Computed values

SrNi2TeO6 [R3, No. 146] | r2SCAN+U | hole mass (in the ab plane) 10 m_e | hole mass (along c) 12 m_e